{"formula": "Al5As3Sb2", "sg": "Cm", "case": "(010) surface, 8.3 Å film", "xc": "r²SCAN", "surface electron affinity [eV]": 4.1}
{"formula": "Hg4As3P5", "sg": "P1", "xc": "r2SCAN+rVV10", "bulk modulus [GPa]": 58}